## CdZnS2 (space group Pna21), S on Cd's site
r2SCAN with HSE06 band edges results
trap level Et − Ev (+2/+1): 0.21 eV
trap depth Ec − Et (+2/+1): 2.48 eV
trap level Et − Ev (+1/0): 0.70 eV
trap depth Ec − Et (+1/0): 1.98 eV
trap level Et − Ev (0/−1): 1.74 eV
trap depth Ec − Et (0/−1): 0.95 eV

## Ca2CuP (space group Amm2)
r²SCAN results
average volume per atom: 22.3 Å³/atom

## As1 Pt4 S7 (space group P2/m, No. 10)
HSE06 results
computed band gap: 1.07 eV

## Hf-Cd compound Hf2Cd (space group I4/mmm, No. 139)
r²SCAN results
DOS at EF: 0.54 per eV per atom

## Br5 Cl1 Pb2 Sr1 (space group Cm, No. 8)
HSE06 results
computed band gap: 4.33 eV

## cation-ordered rock-salt Li3NbO4, point defect Er_Li, at the allowed chemical potentials that minimize its formation energy
r2SCAN with HSE06 band edges results
remark: further charges may be stable
defect formation energy at the valence band maximum (q = +2): -6.56 eV
defect formation energy at the valence band maximum (q = +1): -2.30 eV
defect formation energy at the valence band maximum (q = 0): 2.26 eV

## thorium manganese boride (ThMn2B2) (space group I4/mmm, No. 139)
r²SCAN results
maximum atomic magnetic moment μ_max: 3.15 μ_B
saturation magnetization: 0.00 T
absolute DOS spin polarization at EF: 0.00 %
FM stabilisation energy against the most favourable competing order: -12 meV per magnetic atom

## RbKPdSe2 (space group Imm2)
r2SCAN+rVV10 results
average volume per atom: 27.7 Å³/atom